Calculated properties

magnesium zinc oxide MgZn₃O₄ (space group Cm), Cl(O) defect, at (0.31, 0, 0.3) on Wyckoff site 2a, growth optimized to form this defect by r2SCAN with HSE06 band edges => ΔHf (EF = E_VBM + Eg/2) -0.28 eV
Mg4CdS5 (space group I-4m2), F on S's site, site 4f at 0 0.5 0.05, in the growth that favours it most by r2SCAN with HSE06 band edges => ΔHf (EF = E_VBM + Eg/2) 1.11 eV
mercury zinc sulfide Hg₂ZnS₃ (space group Cmc2₁), V(Zn) defect, under the most favorable growth conditions for the defect by r2SCAN with HSE06 band edges (remark: further charges may be stable) => ΔHf (EF = E_VBM + Eg/2) 1.48 eV
Bi6GeTe10 (space group R-3m), Te vacancy, site 6c at 0 0 0.18, in the growth that favours it most by r2SCAN+rVV10 with HSE06 band edges (remark: further charges may be stable) => ΔHf (EF = E_VBM + Eg/2) 1.46 eV
Sr4RhTaO8 (space group Cmmm), F on O's site, site 4i at 0 0.16 0, in the growth that favours it most by r2SCAN with HSE06 band edges => ΔHf (EF = E_VBM + Eg/2) 1.22 eV
MgGe₂O₅ (space group P1̄), F(O) defect, most favourable growth environment for this defect, position 2i, (x, y, z) = (0.12, 0.95, 0.25) by r2SCAN with HSE06 band edges (remark: further charges may be stable) => ΔHf (EF = E_VBM + Eg/2) 0.00 eV
4H-AlN (space group P63mc), S on N's site, site 2a at 0 0 0.31, in the growth that favours it most by r2SCAN with HSE06 band edges (remark: further charges may be stable) => ΔHf (EF = E_VBM + Eg/2) 0.89 eV
IrTe₆Br₃ (space group R3̄c), Se(Br) defect, chemical potentials set by the host's decomposition products by r2SCAN+rVV10 with HSE06 band edges (remark: further charges may be stable) => ΔHf (EF = E_VBM + Eg/2) 0.36 eV
CuLa₃SiS₇ (space group P6₃), vanadium-on-Cu substitution, under the most favorable growth conditions for the defect by r2SCAN with HSE06 band edges (remark: further charges may be stable) => ΔHf (EF = E_VBM + Eg/2) 0.49 eV
Y₂OS₂ (space group P2₁/c), Cl(S) defect, Wyckoff position 4e (0.18, 0.63, 0.58), at the chemical potential limit most favorable to the defect by r2SCAN with HSE06 band edges => ΔHf (EF = E_VBM + Eg/2) -0.51 eV
magnesium orthovanadate (Mg₃V₂O₈) (space group R3̄m), Li(Mg) defect, under the most favorable growth conditions for the defect by r2SCAN with HSE06 band edges (remark: further charges may be stable) => ΔHf (EF = E_VBM + Eg/2) 1.03 eV
MgAgSb (space group I-4c2), C on Sb's site, in the growth that favours it most by r2SCAN with HSE06 band edges => ΔHf (EF = E_VBM + Eg/2) 3.94 eV
magnesium cadmium telluride MgCdTe₂ (space group I4̄2d), Al(Mg) defect, under the most favorable growth conditions for the defect by r2SCAN+rVV10 with HSE06 band edges => ΔHf (EF = E_VBM + Eg/2) 0.00 eV
Ca₄SiN₄ (space group P2₁/c), P(Si) defect, under the most favorable growth conditions for the defect by r2SCAN with HSE06 band edges => ΔHf (EF = E_VBM + Eg/2) -0.70 eV
PtGeSe (space group Pca21), I on Se's site, in the growth that favours it most by r2SCAN with HSE06 band edges (remark: further charges may be stable) => ΔHf (EF = E_VBM + Eg/2) 1.47 eV
indium aluminum arsenide In₃AlAs₄ (space group P4̄3m), Mg(In) defect, under the most favorable growth conditions for the defect by r2SCAN+rVV10 with HSE06 band edges => ΔHf (EF = E_VBM + Eg/2) 0.47 eV